Computed values

r2SCAN run on SnSi4C (#44) finished: cell volume V = 222.2 Å³, number of formula units Z = 2
SevenNet-0+D3(BJ) (machine-learned potential) run on orthorhombic SiS2 (Ibam) finished: cell volume V (Z = 4) = 284.2 Å³
PET-MAD-S 1.6 (machine-learned potential) run on HfIr2In (#139) finished: cell volume V = 134.8 Å³, number of formula units Z = 2
EAM (force field) run on TaNi (#129) finished: cell volume V (4 atoms) = 56.75 Å³
r2SCAN+rVV10 run on Fe4VSe5 (C2221) finished: cell volume V (40 atoms) = 708.0 Å³
PET-OMat-S (machine-learned potential) run on SnGeC12 (#160) finished: cell volume V (hexagonal axes) = 337.2 Å³, number of formula units Z = 3
r2SCAN+rVV10 run on zinc azide (Zn(N3)2) (#5) finished: cell volume V (Z = 4) = 379.1 Å³, volume per atom = 13.54 Å³
PET-MAD-S 1.6 (machine-learned potential) run on K2NiF4-type Ba2ZrO4 finished: cell volume V (Z = 2) = 236.7 Å³
r2SCAN+rVV10 run on TaVO5 (#63) finished: cell volume V = 333.8 Å³, number of atoms in the cell = 28
PBE run on PdAlO2 (#166) finished: cell volume V (hexagonal axes, Z = 3) = 128.3 Å³
rVV10 run on AuGeSeS2 (#12) finished: cell volume V (Z = 4) = 478.0 Å³
LDA run on Ta2NbGe3 (#164) finished: cell volume V (6 atoms) = 103.4 Å³
r2SCAN+rVV10 run on CdInAsS (#29) finished: cell volume V = 424.8 Å³, number of atoms in the cell = 16
optPBE-vdW run on CaPt2SiGe (#107) finished: cell volume V = 188.3 Å³, number of formula units Z = 2, volume per atom = 18.83 Å³
r2SCAN run on La9Rh2Sn3 (#164) finished: cell volume V = 452.7 Å³, number of atoms in the cell = 14, volume per atom = 32.33 Å³
PBEsol run on potassium aluminum tetrafluoride (KAlF4) (#119) finished: cell volume V = 185.0 Å³, number of atoms in the cell = 12, volume per atom = 15.41 Å³
r2SCAN+U run on LiGaF4 (Cmmm) finished: cell volume V = 124.8 Å³, number of atoms in the cell = 12
r2SCAN run on CoNi3Si4 (#11) finished: cell volume V (16 atoms) = 188.8 Å³
r2SCAN run on Nb3Ta2Mo (#38) finished: cell volume V (Z = 2) = 210.6 Å³
HSEsol run on AgCd4Sc(BF4)4F12 (#2) finished: cell volume V = 543.4 Å³, number of atoms in the cell = 38
MACE-MPA-0 (machine-learned potential) run on Co4NiCu2 (#160) finished: cell volume V (hexagonal axes) = 235.6 Å³, number of atoms in the cell = 21, volume per atom = 11.22 Å³
HSE06 run on K6NaGeVO8 (P21) finished: cell volume V = 630.4 Å³, number of atoms in the cell = 34, volume per atom = 18.54 Å³
r2SCAN run on SrPd2GaSb (#129) finished: cell volume V = 216.2 Å³, number of atoms in the cell = 10
PBEsol run on Sc4As3Se (#221) finished: cell volume V = 158.3 Å³, number of atoms in the cell = 8, volume per atom = 19.78 Å³
r2SCAN+rVV10 run on C22H28Br2N4O2PtS2 (#2) finished: cell volume V = 619.1 Å³, number of formula units Z = 1
HSE06 run on B-type yttria finished: cell volume V (30 atoms) = 410.1 Å³
r2SCAN run on Sn2ZnO2Cl2 (#12) finished: cell volume V = 281.8 Å³, number of formula units Z = 2
r2SCAN run on Sr2SnWO6 (P21) finished: cell volume V = 308.2 Å³, number of formula units Z = 2, volume per atom = 15.41 Å³
r2SCAN+rVV10 run on CaGeN2 (#122) finished: cell volume V = 207.8 Å³, number of atoms in the cell = 16, volume per atom = 12.99 Å³
PET-OMat-S (machine-learned potential) run on CrB-type vanadium monoboride finished: cell volume V = 72.91 Å³, number of atoms in the cell = 8
r2SCAN+rVV10 run on Nb2VTe2Se4 (#156) finished: cell volume V = 219.1 Å³, number of formula units Z = 1
SG4 run on TiPdAl (#194) finished: cell volume V = 89.71 Å³, number of atoms in the cell = 6